When MgZr$_8$ (space group No. 191) is calculated with r2SCAN+SOC, the unit cell volume (9 atoms) is 204.5 Å³ and the volume per atom is 22.72 Å³.

We ran PET-OMat-S (machine-learned potential) on quartz-type germanium dioxide and found that its cell volume V is 129.5 Å³ and its number of atoms in the cell is 9.

When Y$_3$Mg$_4$Rh$_4$ (space group No. 71) is calculated with DFT (r2SCAN), the cell volume V (22 atoms) is 440.2 Å³.

When CsSrP (space group No. 129) is calculated with DFT-PBEsol, the cell volume V is 225.2 Å³, the number of atoms in the cell is 6 and the volume per atom is 37.53 Å³.

When NdBi$_2$O$_4$Cl (space group No. 123) is calculated with DFT-PBE, the volume of the conventional unit cell is 144.5 Å³, the number of formula units Z is 1 and the volume per atom is 18.06 Å³.

When Hf$_3$In$_2$ (space group No. 166) is calculated with DFT (r2SCAN), the volume of the unit cell (hexagonal axes, Z = 3) is 323.9 Å³.

When RbInBiH (space group P3m1) is calculated with DFT (r2SCAN), the unit-cell volume is 124.8 Å³, the number of atoms in the cell is 4 and the volume per atom is 31.21 Å³.

When LaYGaZn (space group F-43m) is calculated with DFT (LDA), the conventional cell volume is 371.4 Å³ and the number of atoms in the cell is 16.

We ran optB86b-vdW on BaCaMg$_2$In$_2$ (space group No. 164) and found that its cell volume is 182.6 Å³ and its number of formula units Z is 1.

We ran r2SCAN+D3(BJ) on Ta2CSe2 (space group R-3m) and found that its conventional cell volume (hexagonal axes, Z = 3) is 259.4 Å³ and its volume per atom is 17.29 Å³.

We ran DFT (r2SCAN) on La$_3$Al$_8$C$_8$ (space group No. 164) and found that its cell volume V (19 atoms) is 274.0 Å³.

When ScRbO$_2$ (space group No. 166) is calculated with DFT (LDA), the unit cell volume (hexagonal axes, 12 atoms) is 188.6 Å³.

We ran DFT (r2SCAN) on Sr2InSn4 (space group P21/m) and found that its cell volume V (14 atoms) is 433.0 Å³.

When β-brass (CuZn) is calculated with DFT (r2SCAN), the unit cell volume (Z = 1) is 24.88 Å³ and the volume per atom is 12.44 Å³.

When Y$_3$AlThGe$_3$O$_{14}$ (space group No. 166) is calculated with DFT (r2SCAN), the conventional cell volume (hexagonal axes, Z = 3) is 748.4 Å³.

When Ru$_3$Pt$_5$ (space group No. 123) is calculated with DFT (r2SCAN), the cell volume V (8 atoms) is 116.8 Å³.

We ran hybrid DFT (HSE06) on Mg$_2$Zn$_2$SnWO$_8$ (space group No. 12) and found that its unit cell volume (Z = 2) is 320.1 Å³.

When CaAs$_2$P (space group No. 2) is calculated with DFT (r2SCAN), the cell volume is 179.4 Å³ and the number of atoms in the cell is 8.

We ran CHGNet 0.3.0 (machine-learned potential) on RhSn$_2$ (space group No. 140) and found that its volume of the unit cell (Z = 4) is 246.3 Å³.

When BaSn$_3$S$_4$ (space group No. 6) is calculated with DFT (r2SCAN), the conventional cell volume (Z = 1) is 216.6 Å³.

When MnFe$_2$Pd$_2$Ni$_7$ (space group No. 25) is calculated with MACE-MPA-0 (machine-learned potential), the cell volume is 145.5 Å³ and the number of atoms in the cell is 12.

When Li$_2$CaHf$_2$N$_4$ (space group No. 166) is calculated with r2SCAN+rVV10, the unit cell volume (hexagonal axes) is 301.9 Å³ and the number of formula units Z is 3.

We ran r2SCAN+D3 on cubic pyrochlore Cd$_2$Re$_2$O$_7$ and found that its cell volume V (Z = 8) is 1063 Å³.

When CaGeP$_2$S$_6$ (space group No. 7) is calculated with r2SCAN+rVV10, the cell volume V is 436.0 Å³, the number of atoms in the cell is 20 and the volume per atom is 21.80 Å³.

When 2H-tin disulfide is calculated with PET-OMat-S+D3(BJ) (machine-learned potential), the cell volume is 67.81 Å³ and the number of formula units Z is 1.

We ran DFT (r2SCAN) on SrNi2As2 (space group I4/mmm) and found that its volume of the unit cell is 181.1 Å³ and its number of atoms in the cell is 10.

When K$_2$Ga$_2$GeAs$_4$ (space group No. 72) is calculated with DFT (r2SCAN), the volume of the unit cell (Z = 4) is 964.1 Å³.

We ran DFT-PBEsol on Cs2SnBr2I2 (space group I4/mmm) and found that its volume of the unit cell is 626.3 Å³ and its number of atoms in the cell is 14.

We ran r2SCAN+rVV10 on Sb$_7$Te (space group No. 156) and found that its cell volume V (8 atoms) is 265.7 Å³ and its volume per atom is 33.21 Å³.

We ran DFT-PBEsol on LaY5Sb6 (space group C2/m) and found that its unit cell volume (24 atoms) is 705.6 Å³.

We ran r2SCAN+rVV10 on C$_{10}$H$_8$BrNO$_2$ (space group No. 2) and found that its unit cell volume is 454.5 Å³, its number of formula units Z is 2 and its volume per atom is 10.33 Å³.

When Zr$_2$Zn (space group No. 139) is calculated with r2SCAN+rVV10, the unit-cell volume (6 atoms) is 121.1 Å³.